Ti6CN2 [P4_2/mnm] by r2SCAN → average imaginary part of the interband relative permittivity (800–2500 nm) 23
double perovskite Ca2ScTaO6, hole carriers by HSE06 + SOC → (S²σ/τ)_max at T = 300 K 11 ×10¹⁰ W/(m K² s), (S²σ/τ)_max at T = 600 K 21 ×10¹⁰ W/(m K² s), (S²σ/τ)_max at T = 900 K 26 ×10¹⁰ W/(m K² s)